First-principles data

r2SCAN+SOC predicts that BaPtZn(11-20) surface [P63/mmc] (6.6 Å slab) (remark: doubtful: it includes the strain energy of another functional's geometry) has a γ_surf of 0.78 J m-2.
MACE-MPA-0 (machine-learned potential) gives Mn2Co2SiGe(11-20) surface [P-6m2] (4.0 Å slab) a γ_surf of 1.64 J m-2.
PBEsol gives ScPo(11-20) surface [P63/mmc] a γ_surf of 0.70 J m-2.
r2SCAN+rVV10 gives K3BAs2(110) surface [C2/c] (As-terminated, with K beneath) a γ_surf of 0.42 J m-2.
r2SCAN+D3(BJ) gives Cu7Al6(10-11) surface [R-3m] (8.3 Å slab) a γ_surf of 1.71 J m-2.
r2SCAN predicts that C15 CaAl2(100) surface (terminated by half a plane of Al, with Ca beneath) has a γ_surf of 1.04 J m-2.
PBEsol gives the (211) surface of Os2TiAl [Fm-3m] a γ_surf of 3.12 J m-2.
r2SCAN predicts that AlCr3VS8(11-20) surface [R3m] (terminated by half a plane of Cr2S4, with AlCrVS4 beneath) has a γ_surf of 0.79 J m-2.
MS0 predicts that Ag6Al(11-20) surface [R-3] (3.8 Å slab) (remark: doubtful: it includes the strain energy of another functional's geometry) has a γ_surf of 1.08 J m-2.
r2SCAN predicts that Mn5Ge(010) surface [Cmmm] has a γ_surf of 1.58 J m-2.
r2SCAN predicts that Pd2AgCd(100) surface [I4/mmm] has a γ_surf of 1.25 J m-2.
r2SCAN gives the (201) surface of Nd4Cu2O7 [C2/m] (remark: may be polar) a γ_surf of 1.21 J m-2.
r2SCAN gives LaPt2In7(101) surface [I4/mmm] (terminated by half a plane of In, with In and In beneath) a γ_surf of 0.90 J m-2.
r2SCAN predicts that Ta3SiC(150) surface [Cmcm] has a γ_surf of 2.41 J m-2.
HSE06 gives SrHOCl(11-20) surface [P63mc] (10.3 Å slab) a γ_surf of 0.43 J m-2.
PBEsol predicts that Sn7Sb2Te2(01-18) surface [R-3m] (remark: perhaps lowered by a distortion) has a γ_surf of 0.38 J m-2.
r2SCAN gives the (010) surface of Zn3V2O8 [Cmce] a γ_surf of 0.75 J m-2.
r2SCAN+rVV10 gives Sn3Te2Se(11-20) surface [P3m1] a γ_surf of 0.43 J m-2.
r2SCAN+D4 predicts that LiTa2S6(11-21) surface [P-31m] has a γ_surf of 0.28 J m-2.
r2SCAN+rVV10 gives PbLa3I3(100) surface [I4132] (LaI-terminated, with PbLaI beneath) a γ_surf of 0.48 J m-2.
r2SCAN+rVV10 gives the (10-11) surface of Ba3ScTe5 [P63/mcm] a γ_surf of 0.60 J m-2.
r2SCAN gives the (110) surface of ZrTiMn2 [Fm-3m] a γ_surf of 1.49 J m-2.
r2SCAN+U gives La4Cr4O11(001) surface [P2/c] (remark: may be polar) a γ_surf of 1.52 J m-2.
PBEsol gives Sc2Se(100) surface [Pnma] (14.4 Å slab) a γ_surf of 1.04 J m-2.